Calculations on Ta3CoAl2C [Fd-3m] with DFT-PBE yield a total magnetization per formula unit of 0.00 μ_B.

Calculations on Ba4Y2Cu6NiO15 [Cm] with r2SCAN+U yield a magnetic moment of 0.23 μB per formula unit.